{"compound": "Sc₆PdSn₂", "space_group": "P6̄2m, no. 189", "method": "r2SCAN", "magnetization [T]": 0.23, "spin polarisation at the Fermi level [%]": 51}
{"compound": "Ca₃Mn₅Cl₁₆", "space_group": "Cm, no. 8", "method": "r2SCAN+U+rVV10", "magnetization [T]": 0.098}
{"compound": "K₃LiMn₂Cl₉", "space_group": "P3̄m1, no. 164", "method": "r2SCAN+U", "magnetization [T]": 0.29, "spin polarisation at the Fermi level [%]": 100}
{"compound": "Cr₂CoGe", "space_group": "F4̄3m, no. 216", "method": "r2SCAN", "magnetization [T]": 0.24, "spin polarisation at the Fermi level [%]": 88}
{"compound": "LaY₁₂Co₆", "space_group": "Im3̄, no. 204", "method": "r2SCAN", "magnetization [T]": 0.067, "spin polarisation at the Fermi level [%]": 29}
{"compound": "Hf3ZrCo4", "space_group": "R-3m", "method": "r2SCAN", "magnetization [T]": 0.35, "spin polarisation at the Fermi level [%]": 57}
{"compound": "C₂₀H₂₀CuN₁₀O₈", "space_group": "P1̄, no. 2", "method": "r2SCAN+rVV10", "magnetization [T]": 0.021}
{"compound": "Y2MgZn", "space_group": "P4/mmm", "method": "r2SCAN", "magnetization [T]": 0.030, "spin polarisation at the Fermi level [%]": 3}